Calculated properties

- tetragonal ZnV2O4 (space group I41/a): r2SCAN+U main component Vzz of the EFG tensor at Zn -0.185 ×10²¹ V/m², Zn-site field-gradient asymmetry parameter 0.63, absolute value of the nuclear quadrupole coupling constant of zinc 0.547 MHz, highest pure quadrupole resonance frequency of zinc 0.154 MHz, main component Vzz of the EFG tensor at V -7.17 ×10²¹ V/m², V-site field-gradient asymmetry parameter 0.23
- monoclinic Sr2ZnAsP (space group P21/m): r2SCAN+rVV10 main component Vzz of the EFG tensor at Zn 12.5 ×10²¹ V/m², Zn-site field-gradient asymmetry parameter 0.48, absolute value of the nuclear quadrupole coupling constant of zinc 36.9 MHz, highest pure quadrupole resonance frequency of zinc 10.6 MHz, main component Vzz of the EFG tensor at As 5.18 ×10²¹ V/m², As-site field-gradient asymmetry parameter 0.69